Crystal, Symmetry, System, Method, Remark, Result
Ni4Nb2O9, Pbcn, -, DFT-HSE06, -, theoretical minimum direct energy gap 3.97 eV
PaCl3, Cmcm, -, r2SCAN+rVV10, -, hole effective mass along the c axis 19 m_e; hole mass along the a-axis 32 m_e
Mg7Rh3, C2/m, -, DFT-r2SCAN, -, average Bader charge of Mg 1.47 e; average Bader charge of Rh -3.42 e
Zn3Sn2O7, Cmc21, -, r2SCAN+rVV10+SOC, -, theoretical widest DOS gap near the Fermi level E_F 1.871 eV; theoretical E_gap (HOMO-LUMO) 1.871 eV
HgBe4S5, I-4m2, -2% axial strain in the [110] direction, DFT-r2SCAN, -, mean strain normal to the load axis 0.628 %
TiTaMoAl, Pmmm, -, DFT-r2SCAN, -, mean atomic volume 16.2 Å3/atom
Ca2Zr7O16, R-3, -, DFT-r2SCAN, -, specific heat c at T = 300 K 0.502 J/g·K
As2Se2S, R-3m, -, r2SCAN+rVV10, -, in-plane (ab) electron effective mass 0.14 m_e; electron effective mass along c 0.50 m_e
Pt3Cu2Al, Cmmm, -, optB88-vdW, -, DOS within ~0.4 eV of E_F 0.360 states/eV per atom
MgMnPa2O8, C2, -, DFT-r2SCAN, -, E above hull 48 meV per atom; atomisation energy per atom 6.59 eV/atom; volumetric mass density 7.95 g/cm3; heat of formation with spin-orbit effects included -3.237 eV/atom
Cs3Dy2TmSe6, C2/m, -, r2SCAN+rVV10, -, E_f -2.04 eV/atom
LaRu2Ga3, P6/mmm, -, DFT-r2SCAN, -, lanthanum electric field gradient (V_zz) 26.6 ×10²¹ V/m²; η of the EFG at La 0.00; magnitude of C_Q(La) 133 MHz; highest-frequency La NQR line 28.4 MHz; ruthenium electric field gradient (V_zz) 2.10 ×10²¹ V/m²; η of the EFG at Ru 0.00
gadolinium pyrosilicate (Gd2Si2O7), P21/c, at a temperature of 600 K, DFT-r2SCAN, -, Λ_median of heat-carrying phonons 10 nm; median v_g (heat carriers) 2.5 km s⁻¹; median phonon lifetime (heat-carrying modes) 3.4 ps
HfTiCrMn3, R-3m, -, DFT-r2SCAN, -, volumetric mass density 8.32 g/cm3; energy relative to competing phases 12 meV per atom; atomisation energy per atom 4.16 eV/atom; total density of states (TDOS) at E_F 0.48 per eV per atom
Pnma Ca2GeO4(101) on P63/mmc MoTe2(0001), -, -, r2SCAN+rVV10 with HSE06 band edges, -, valence band offset ΔE_v (positive if lower in MoTe2) -1.16 eV; conduction band offset ΔE_c (positive if lower in MoTe2) 3.08 eV
WReOs2, Cmcm, -, DFT-r2SCAN, -, E_f 0.00 eV/atom
Ag2MgF5, Pbcn, -, DFT-r2SCAN, -, DOS at E_F 0.12 per eV per atom
In2CrF6, P-1, -, DFT-HSE06, -, theoretical minimum direct energy gap 2.90 eV
Ni2Cu3, R-3m, "u: 8.5, double counting: following, bands: pbesol, kelvin: 600", "PBEsol+DMFT at 600 K with U = 8.5 eV, paramagnetic", -, "DMFT-calculated electronic gap of the paramagnet 0.0 eV; mass renormalisation factor within DMFT 1.60; DMFT electronic specific heat coefficient per formula unit 13.1 mJ/(mol K²); max. long-lived local moment m_z (DMFT, PM phase) 0.20 Bohr magnetons; largest single-axis instantaneous local moment from dynamical mean-field theory 0.92 Bohr magnetons"
ordered Cd0.5Zn0.5GeAs2, I-4, -, r2SCAN with spin–orbit coupling, "The undoped crystal's own electrons and holes change the coefficient by 10 μV/K or more up to 10¹⁹ per cm³ at 600 K and up to 10¹⁹ at 900 K, and the second set's often at heavier doping and lower temperature too. Those values, of which some even have their sign reversed, hang on the gap, and on giving electrons and holes the same relaxation time. r2SCAN usually makes a gap too narrow. HSE06 gives these bands a gap of 0.69 eV", undoped electrical conductivity over relaxation time at 300 K 0.0068 ×10¹⁸ per Ω m s; undoped electrical conductivity over relaxation time at 600 K 0.20 ×10¹⁸ per Ω m s; undoped electrical conductivity over relaxation time at 900 K 0.75 ×10¹⁸ per Ω m s
La3InO6, Cmc21, -, r2SCAN+rVV10, -, m_e* 0.59 m_e
CuInGeSe4, I-4, at a temperature of 600 K, r2SCAN+rVV10, -, intragranular κ_lat along the a axis (grain size 100 nm) 1.2 W/(m·K); lattice thermal conductivity along the b axis within a single 100 nm grain 1.2 W/(m·K); lattice contribution to the thermal conductivity along c within one grain of size 100 nm 1.9 W/(m·K)
La4YPd15, P4/mmm, -, DFT-r2SCAN, -, NN Pd–Pd separation 2.89 Å; Y–Pd nearest-neighbor distance 2.89 Å; La–Pd nearest-neighbor distance 2.96 Å
MnRh4Ga3, R-3m, -, DFT-r2SCAN, -, free-carrier plasma frequency 4.21 eV; root mean square (RMS) electron velocity on the Fermi surface 7.44 ×10⁵ m/s; resistivity–mean free path product (ρλ) 21.8 ×10⁻¹⁶ Ω m²; minimum plasma energy ħω_p 3.85 eV; largest intraband plasma frequency 4.38 eV; figure of merit ρλ along the optimal transport axis 20.5 ×10⁻¹⁶ Ω m²
C40H26Br2, C2, -, r2SCAN+rVV10, -, per-atom electron population of the occupied C(2p) states 3.1; per-atom electron population of the occupied H(1s) states 0.7; normalized first moment of the occupied H 1s projected density of states about the VBM -6.23 eV; per-atom electron population of the occupied Br(4p) states 5.1; normalized first moment of the occupied Br 4p projected density of states about the VBM -2.94 eV
zinc hexafluorosilicate (ZnSiF6), R-3, at a temperature of 600 K, DFT-r2SCAN, -, frequency at which the normalised accumulated lattice thermal conductivity for 100 nm crystallites reaches 50% 71 1/cm; frequency at which the normalised accumulated lattice thermal conductivity for 100 nm crystallites reaches 90% 504 1/cm
Ta4Ir, I4/m, -, DFT-r2SCAN, -, unscreened intraband plasma energy 4.96 eV; unscreened plasma energy (minimum over polarisation directions) 4.85 eV; lowest plasmon energy 22.84 eV; plasmonic figure of merit −ε′/ε″ at 633 nm 0.18; total solar absorptance of an opaque surface 34 %; visible transmittance T_vis at a film thickness of 10 nm 17 %
MnSn2O6, P42/mnm, at a temperature of 600 K, r2SCAN+U, -, κ_ph ∥ a 12 W/(m·K); lattice thermal conductivity along the b axis 12 W/(m·K); lattice part of the thermal conductivity along c 14 W/(m·K)
CaAuIn2, Cmcm, dilute Sn solute, DFT-r2SCAN, it replaces In; with a chemical potential of -0.26 eV for the replaced atom, solution enthalpy referenced to the pure solute element -0.05 eV
MnRh2O6, P42/mnm, -, r2SCAN+U, -, d ln μ/d ln V of the magnetic moment μ 1.33; incompressibility K 247 GPa
ordered ZnSnAs0.5P1.5, C2, -, DFT-HSE06, -, theoretical minimum direct energy gap 1.40 eV; theoretical SOC-corrected band gap 1.36 eV; theoretical min. direct gap (incl. SOC) 1.36 eV
rhombohedral KHoS2(10-14)/zinc-blende ZnTe(110) junction, -, -, r2SCAN+rVV10 with HSE06 band edges, 4f levels left out, valence band offset ΔE_v (positive if lower in ZnTe) -1.20 eV; conduction band offset ΔE_c (positive if lower in ZnTe) -0.05 eV